Computed values

With r²SCAN shifted to the HSE06 gap, we obtain for SrTi$_4$(AsO$_4$)$_6$ (R-3, no. 148) a static refractive index n(0) of 1.86, an ε$_{inf}$ of 3.45, a 589 nm refractive index of 1.90, a Δn(λ → ∞) of 0.009, a Δn(589 nm) of 0.008 and an Abbe coefficient of 27.

With r²SCAN+rVV10, we obtain for GdTeCl (P4/nmm, no. 129) an E_above_hull of 0.0 meV atom⁻¹, an atomisation energy per atom of 4.82 eV atom⁻¹, a density of 6.91 g/cm^3 and a heat of formation with spin-orbit effects included of -2.108 eV atom⁻¹.

Calculations on BiAm$_3$Sn$_4$O$_{14}$ (R-3m, no. 166) with r2SCAN yield a number of electrons in occupied 6s states per Bi atom of 1.8, a bismuth 6s band centre (filled states only, valence band top at zero) of -9.81 eV, a number of electrons in occupied 6p states per Bi atom of 1.2, a bismuth 6p band centre (filled states only, valence band top at zero) of -5.59 eV, a number of electrons in occupied 6d states per Am atom of 1.1 and an americium 6d band centre (filled states only, valence band top at zero) of -4.79 eV.

With r2SCAN, we obtain for a Ni-on-Cu substitution in Cu$_2$TlAlSe$_4$ (I-42m, no. 121) (1/8 substitution) a cell parameter a of 5.822 angstrom, a length of lattice vector c of 11.15 angstrom, an average distance from the impurity site to the 4 nearest atoms of 2.392 angstrom and a change in cell volume per atom of 0.248 %.

Calculations on HoScS$_3$ (Pnma, no. 62) (calculated at 300 K) with r2SCAN yield a median phonon mean free path for heat conduction of 9.3 nm, a median v$_g$ (heat carriers) of 2.0 km/s and a median heat-carrier lifetime of 5.9 ps.

Calculations on BaLu$_2$O$_4$ (Cmcm, no. 63) (calculated at 600 K) with r2SCAN yield a 3rd-order/2nd-order force ratio in percent for thermal displacements with classical statistics of 22, a four-phonon scattering as a percentage of all scattering of heat-carrying phonons of 13 and a percentage of κ$_{lat}$ carried by phonon coherences of 13.

With PET-OMAD-S (machine-learned potential), we obtain for PbSi$_6$CGe$_6$ (Cm, no. 8) a cell volume per atom of 20.2 Å^3/atom.

With r2SCAN, we obtain for Na$_3$IrH$_6$ (Pnma, no. 62) a ⟨q$_{Bader}$⟩(Na) of 0.85 e, a ⟨q$_{Bader}$⟩(Ir) of 0.02 e and a ⟨q$_{Bader}$⟩(H) of -0.43 e.

With PBEsol, we obtain for BeCu$_2$SiTeSe$_3$ (P1, no. 1) (remark: doubtful) an electron band mass of 0.26 m0.

Calculations on Al on Sc's site in ScAl7N8 (Cm) with DD-RSH-CAM yield a donor level (+/0) above E$_v$ of 0.33 eV and a donor level (+/0) below E$_c$ of 5.74 eV.

With r²SCAN+rVV10, we obtain for IrTe$_5$ (C2/m, no. 12) a density of 8.15 g/cm^3.

Calculations on TaAuAl (P63/mmc) with LDA yield a lowest zone-centre optic mode frequency (negative when imaginary) of 67.91 cm-1.

Calculations on CaBi$_2$S$_4$ (R-3m, no. 166) with RS-DDH yield a calculated direct band gap of 1.809 eV.

With r²SCAN+rVV10, we obtain for amorphous Hf70Al22Zr8 oxynitride with 30% N (remark: a learned potential made the glass) a harmonic specific heat at 500 K of 0.356 J g⁻¹ K⁻¹ and a harmonic specific heat at 600 K of 0.369 J g⁻¹ K⁻¹.

With r2SCAN, we obtain for Hf$_3$Be$_4$C$_5$ (R-3m, no. 166) a net spin moment of 0.00 μB/atom.

With r2SCAN, we obtain for BaY$_2$Ge$_3$O$_{10}$ (P2$_1$/m, no. 11) a B/G of 2.62, a longitudinal speed of sound of 5.38 km/s, a transverse elastic wave velocity v$_t$ of 2.71 km/s, a v$_m$ of 3.04 km/s, a Θ$_D$ of 370 K and a minimum lattice thermal conductivity κ$_{min}$ of 1.0 W m⁻¹ K⁻¹.

Calculations on bismite (Bi$_2$O$_3$) with DD-RSH-CAM with spin-orbit coupling yield a calculated energy band gap of 3.61 eV. As measured, it has a band gap of 2.8 eV (α, monoclinic).

With r2SCAN, we obtain for LiCuO$_2$ (C2/m, no. 12) (calculated at 300 K) a median velocity of phonons carrying heat along the best-conducting direction of 5.0 km/s and a median phonon lifetime (heat-carrying modes, κ$_{max}$ direction) of 2.9 ps.

With r2SCAN, we obtain for Y$_2$Ir$_9$B$_6$ (P6/mmm, no. 191) a shear modulus of elasticity of 139 GPa, an E of 352 GPa, a Poisson coefficient of 0.27, a density of 14 g/cm^3, a bulk modulus under hydrostatic loading of 256 GPa and an A^U of 0.10.

With r²SCAN+rVV10, we obtain for Rb2TiI2Cl4 (I4/mmm, no. 139) a splitting of the top two valence bands of 0.00 eV.

With HSE12s, we obtain for the (10-11) surface of AlB2-type TiB2 (P6/mmm) (6.1 Å film) a calculated energy band gap of 0.00 eV. In the lab, bulk TiB2 (P6/mmm) shows a band gap of 0 eV (a metal, no gap).

With r2SCAN, we obtain for BaHfSi2O7 (C2) an average QTAIM atomic volume of Ba of 22.6 Å3, an average QTAIM atomic volume of Hf of 10.4 Å3, an average QTAIM atomic volume of Si of 2.9 Å3 and an average QTAIM atomic volume of O of 15.4 Å3.

With r²SCAN with HSE06 band edges, we obtain for an In-on-S antisite in Sc$_3$InS$_6$ (R3, no. 146) (Wyckoff site 9b, x = 0.01, y = 0.31, z = 0.1, growth conditions minimizing the defect formation energy) (remark: further charges may be stable) a formation energy (charge +3, Fermi level at VBM) of -2.03 eV, a formation energy (charge +2, Fermi level at VBM) of -0.50 eV, a formation energy (charge +1, Fermi level at VBM) of 1.08 eV and a formation energy (charge 0, Fermi level at VBM) of 3.46 eV.

With r2SCAN, we obtain for NbTcP$_2$ (P-6m2, no. 187) a net spin moment of 0.00 μB/atom.

Calculations on VB$_2$ (R-3m, no. 166) (uniaxially strained by +1.6% along [0001]) with SevenNet-0 (machine-learned potential) yield a lowest zone-centre optic mode frequency (negative when imaginary) of 166.8 cm-1.

Calculations on amorphous 42.9Ta$_2$O$_5$-57.1HfO$_2$ (mol%) with r²SCAN+rVV10 (remark: a learned potential made the glass) yield a harmonic specific heat at 100 K of 0.122 J g⁻¹ K⁻¹, a harmonic specific heat at 150 K of 0.179 J g⁻¹ K⁻¹, a harmonic specific heat at 200 K of 0.224 J g⁻¹ K⁻¹, a harmonic specific heat at 250 K of 0.257 J g⁻¹ K⁻¹, a harmonic specific heat at 300 K of 0.282 J g⁻¹ K⁻¹ and a harmonic specific heat at 400 K of 0.316 J g⁻¹ K⁻¹.

Calculations on Fe$_5$Zn$_2$Si (Cmmm, no. 65) with PBEsol (remark: not the ground state) yield a cell volume per atom of 11.4 Å^3/atom.

Calculations on SrHfIrAl (F-43m, no. 216) with PET-MAD-S 1.6 (machine-learned potential) yield a lowest zone-centre optic mode frequency (negative when imaginary) of 113.3 cm-1.

With r²SCAN+rVV10 and r²SCAN, we obtain for Ba$_2$MgSnS$_5$ (Cmc2$_1$, no. 36) an elastic stiffness constant C$_{11}$ of 93.3 GPa, an elastic stiffness constant C$_{12}$ of 29.6 GPa, an elastic stiffness constant C$_{13}$ of 29.8 GPa, an elastic stiffness constant C$_{22}$ of 47.3 GPa, an elastic stiffness constant C$_{23}$ of 32.0 GPa and an elastic stiffness constant C$_{33}$ of 69.8 GPa.

With HSE06, we obtain for the (100) surface of Pd6CuZn2 (Fmmm) (8.0 Å film) a calculated energy band gap of 0.00 eV.

With r2SCAN, we obtain for La$_3$Co$_4$Al$_4$ (I-43m, no. 217) a density of 5.94 g/cm^3.

Calculations on MoCr$_2$Si$_6$ (C222, no. 21) with r²SCAN with spin–orbit coupling yield a r²SCAN energy gap with spin-orbit interaction of 0.42 eV.